First-principles data

According to DD-RSH-CAM, monoclinic Pb2Br2ICl [Pm] has a calculated band gap of 3.9 eV.

At the HSE12s level, cubic Ti5Rh3 [Im-3m] shows a bulk modulus of 193 GPa.